Computed values

formula, symmetry, system, functional, remark, result
YMg4Pt5, P4/mmm, -, r2SCAN, -, volume 16.8 Å³/atom
LaRhH6, R-3m, -, PBEsol, -, elastic Debye temperature 455.3 K
ZnBeGe2N4, Pc, Ga_Ge defect, "r2SCAN, against HSE06's band edges", -, "defect's acceptor level, above the valence-band top 0.70 eV; defect's deepest level, from the nearer band edge 0.70 eV"
monoclinic NiWO4, -, "Fe_Ni defect, 1 in 4", PBEsol, doubtful, substitution energy -0.69 eV
ScMn2BC, Cmcm, "(001) surface plane, Mn termination above C", r2SCAN, -, work function 4.18 eV
CaAgSeI, R-3m, -, r2SCAN+rVV10, -, mean Bader basin volume (Ag) 20.9 Å³; mean Bader basin volume (Ca) 14.0 Å³; mean Bader basin volume (Se) 30.1 Å³; mean Bader basin volume (I) 50.4 Å³
P6_3/mmc Cr2AlC(10-10)/Fm-3m PbS(100) interface, -, -, r2SCAN+rVV10, -, shortest distance across 2.20 Å
Ca2CrO3(PO4), Cm, -, r2SCAN+U and HSE06, -, largest clamped film e31f 1.08 C/m²; largest harvesting figure 11.4 GPa
Ti5Ge3/O-terminated diamond(100) contact, -, -, r2SCAN with HSE06 band edges, this method failed its lab check, electron barrier 3.22 eV; hole barrier 2.08 eV
Bi3Mn2O7, Cm, -, r2SCAN+U, -, electron mass (at 12° from the normal to the bc plane) 0.66 m_e; electron mass (at 12° from c) 1.1 m_e; electron mass (along b) 6.7 m_e
MgCd2Te3, Cc, -, r2SCAN and r2SCAN+rVV10, signs depend on the cell's orientation, electrons' part of the Pockels coefficient (r33) 4.28 pm/V; electrons' part of the Pockels coefficient (r21) 2.98 pm/V; electrons' part of the Pockels coefficient (r62) 2.98 pm/V; electrons' part of the Pockels coefficient (r11) -2.93 pm/V; electrons' part of the Pockels coefficient (r23) -2.12 pm/V; electrons' part of the Pockels coefficient (r42) -2.11 pm/V
Au3AgZn2, P4/mmm, -, PBEsol, -, lowest optical phonon at the zone centre (negative if imaginary) 53.95 cm⁻¹